Computed values

crystal & space group & case & method & remark & result \\
\hline
Cu2HgGeTeSe3 & Cm, No. 8 & H_i & the study of a defect (r2SCAN+rVV10, against HSE06's band edges) & - & formation energy of the defect with the Fermi level at mid-gap, under growth conditions that favour it 1.39 eV \\
SrYCuTeSe2 & Cmcm, No. 63 & - & r2SCAN+rVV10 & - & electric field gradient V_zz at Sr -3.05 ×10²¹ V/m²; Sr quadrupolar asymmetry parameter η_Q 0.42; modulus of the strontium nuclear quadrupole coupling e²Qq/h 22.5 MHz; highest zero-field quadrupole resonance frequency of the Sr nuclei 3.70 MHz; electric field gradient V_zz at Y 1.84 ×10²¹ V/m²; Y quadrupolar asymmetry parameter η_Q 0.68 \\
LaHg3 & P63/mmc, No. 194 & - & r2SCAN meta-GGA & - & ρλ along the worst axis 15.9 ×10⁻¹⁶ Ω m² \\
Co2VSi2 & I4/mmm, No. 139 & - & PET-OMat-S (machine-learned potential) & - & lowest optical phonon frequency at Γ (imaginary shown as negative) 116.0 cm⁻¹ \\
Ag3La2GaO6 & C2/m, No. 12 & - & DFT-LDA & doubtful: it includes the strain energy of another functional's geometry & ΔH_f -1.92 eV per atom \\
K2PtCl6-type Rb2TiCl6 & - & calculated at 300 K & r2SCAN+rVV10 & - & percentage ratio of third-order to harmonic forces under classical thermal sampling 21; percentage contribution of four-phonon processes to the scattering of heat-carrying phonons 22; percentage contribution of tunneling to thermal conductivity 22 \\
AgGa(SeO4)2 & C2/m, No. 12 & n-type carriers & HSE06 + spin-orbit coupling & - & (PF/τ)_max (300 K) 2.7 ×10¹⁰ W/(m K² s); (PF/τ)_max (600 K) 7.6 ×10¹⁰ W/(m K² s); (PF/τ)_max (900 K) 14 ×10¹⁰ W/(m K² s) \\
olivine-type Mg2SiS4 & - & positive charge carriers (holes) & r2SCAN + spin-orbit coupling & - & thermopower at 900 K for a doping level of 1e+18 cm⁻³ 706 uV/K; thermopower at 900 K for a doping level of 1e+19 cm⁻³ 508 uV/K; thermopower at 900 K for a doping level of 1e+20 cm⁻³ 315 uV/K; thermopower at 900 K for a doping level of 1e+21 cm⁻³ 157 uV/K \\